First-principles data

| Formula | Space group | Functional | Result |
|---|---|---|---|
| rubidium sodium cerium sulfide (Rb₄NaCe₃S₈) | R3̄m, rhombohedral | r2SCAN+rVV10 | unit-cell volume (hexagonal axes, Z = 3) 1361 Å³ |
| Ta4B2N3 | P-6m2 | PBE | unit cell volume 93.51 Å³; number of atoms in the cell 9 |
| V₂O₂(AsO₄) | P2₁2₁2₁, orthorhombic | r2SCAN+U | cell volume V 398.5 Å³; number of formula units Z 4 |
| V3Cu | Pm-3m | PBEsol | unit cell volume 50.91 Å³; number of formula units Z 1 |
| 2H-tungsten diselenide | - | r2SCAN+rVV10 | cell volume (Z = 2) 124.6 Å³; volume per atom 20.77 Å³ |
| germanium ditelluride (GeTe₂) | Pbcn, orthorhombic | HSE06 | cell volume (Z = 4) 368.2 Å³ |
| vanadium tin antimonide (V₆SnSb) | Pm3̄, cubic | PBEsol | cell volume V 116.6 Å³; number of atoms in the cell 8 |
| molybdenum telluride (MoTe) | P6₃/m, hexagonal | r2SCAN+rVV10 | unit cell volume (12 atoms) 326.2 Å³ |